First-principles data

crystal  space group  case  functional  result
Ba4IrO6  #167  (11-20) surface plane, 2 Ba termination above 2 O  r2SCAN meta-GGA  displacement of surface barium atoms away from the middle of the slab -0.19 Å
Nd3ReO7  #63  (001) surface plane, a half layer of NdRe termination above 2 O  r2SCAN meta-GGA  displacement of surface neodymium atoms away from the middle of the slab -0.19 Å; displacement of surface rhenium atoms away from the middle of the slab -0.18 Å
Fe4O(PO4)2  P21/c  (100) surface, ending in Fe over O, O, FeO2, FeO2P, P, O and FeO  r2SCAN+U  displacement of surface iron atoms away from the middle of the slab -0.61 Å
LuBiO3  Pnma  (010) surface, ending in half a plane of BiO over O  r2SCAN meta-GGA  displacement of surface bismuth atoms away from the middle of the slab 0.14 Å; displacement of surface oxygen atoms away from the middle of the slab -0.27 Å
Co2(TeO3)F2  #62  (010) surface plane, F termination above Co  r2SCAN+U  displacement of surface fluorine atoms away from the middle of the slab 0.00 Å
Ba2BiIrO6  #2  (111) surface plane, a half layer of Bi termination above Ba  r2SCAN meta-GGA  displacement of surface bismuth atoms away from the middle of the slab -0.14 Å
Pd5InAs  #123  (100) surface plane, a half layer of Pd2In termination above Pd3As  r2SCAN meta-GGA  displacement of surface palladium atoms away from the middle of the slab -0.14 Å; displacement of surface indium atoms away from the middle of the slab -0.07 Å
FeCoP  #62  (100) surface plane, Fe termination above Co  r2SCAN meta-GGA  displacement of surface iron atoms away from the middle of the slab -0.27 Å